- SiS (Cmc21): r2SCAN+rVV10 κL along a at room temperature (BTE, r2SCAN) 21.00 W/m-K, κ_lat,b (300 K, BTE, r2SCAN) 1.32 W/m-K, lattice thermal conductivity along the c axis at room temperature (BTE, r2SCAN) 17.12 W/m-K, r2SCAN BTE mean free path Λ50 at 50% thermal conductivity accumulation at room temperature 23.1 nm, directionally averaged lattice thermal conductivity κl at room temperature for a monoisotopic composition (Peierls–Boltzmann equation, r2SCAN) 13.31 W/m-K, r2SCAN BTE 4ph share of heat-carrying phonon scattering at room temperature 22.6 %
- monoclinic Gd₂ZnTiO₆ (P2₁/c, No. 14): DFT (r2SCAN) (remark: without scattering by spins) κL along a at room temperature (BTE, r2SCAN) 3.62 W/m-K, κ_lat,b (300 K, BTE, r2SCAN) 3.26 W/m-K, lattice thermal conductivity along the c axis at room temperature (BTE, r2SCAN) 3.73 W/m-K, directionally averaged lattice thermal conductivity κl at room temperature for a monoisotopic composition (Peierls–Boltzmann equation, r2SCAN) 3.60 W/m-K, largest principal value of the r2SCAN BTE lattice thermal conductivity tensor at room temperature 3.88 W/m-K
- rhombohedral ordered Cd₀.₈Zn₀.₂S (R3m, No. 160): DFT (r2SCAN) κL along a at room temperature (BTE, r2SCAN) 7.83 W/m-K, κ_lat,b (300 K, BTE, r2SCAN) 7.83 W/m-K, lattice thermal conductivity along the c axis at room temperature (BTE, r2SCAN) 6.96 W/m-K, r2SCAN BTE mean free path Λ50 at 50% thermal conductivity accumulation at room temperature 107.0 nm, directionally averaged lattice thermal conductivity κl at room temperature for a monoisotopic composition (Peierls–Boltzmann equation, r2SCAN) 7.79 W/m-K, r2SCAN BTE 4ph share of heat-carrying phonon scattering at room temperature 27.5 %
- trigonal ordered Mg₀.₅Zn₀.₅Te₀.₅S₀.₅ (P3m1, No. 156): DFT (r2SCAN) κL along a at room temperature (BTE, r2SCAN) 17.64 W/m-K, κ_lat,b (300 K, BTE, r2SCAN) 17.64 W/m-K, lattice thermal conductivity along the c axis at room temperature (BTE, r2SCAN) 10.24 W/m-K, r2SCAN BTE mean free path Λ50 at 50% thermal conductivity accumulation at room temperature 102.0 nm, directionally averaged lattice thermal conductivity κl at room temperature for a monoisotopic composition (Peierls–Boltzmann equation, r2SCAN) 15.96 W/m-K, r2SCAN BTE 4ph share of heat-carrying phonon scattering at room temperature 15.1 %